According to HSE06 hybrid DFT, the P–vacancy pair moving on the Si sublattice in 4H-silicon carbide in P63mc (singly positive) (remark: The program warned of excitonic_instability at the lowest form or on the highest hop, so an electronic state may not be the lowest; At the highest saddle the closed shell isn't the lowest electronic state; If the spin changes on the way, to 2 unpaired electrons, the barrier in r2SCAN could be as low as 5.53 eV; If the spin changes on the way, to 2 unpaired electrons, the barrier in HSE06 could be as low as 6.24 eV) has a (0 0 1) in-plane migration barrier of 6.94 eV and an energy of the highest saddle point for an impurity jump of 6.94 eV.
At the HSE06 on a learned potential's paths level, La vacancy migration in lanthanum(III) tungstate in C2/c (ion charge: 3, path: the easiest) shows a diffusion energy barrier of 1.50 eV.
At the HSE06 hybrid DFT level, migration of the K interstitial in gallium antimonide (singly positive) shows a migration barrier for 3D percolation of 1.48 eV.
At the r2SCAN meta-GGA level, Mn migration by the interstitial mechanism in BN in F-43m (zinc-blende, charge +2, unpaired electrons: 1) (remark: If the spin changes on the way, to 3 unpaired electrons, the barrier in r2SCAN could be as low as 2.72 eV; If the spin changes on the way, to 3 unpaired electrons, the barrier in HSE06 could be as low as 2.59 eV) shows a migration barrier for 3D percolation of 2.83 eV.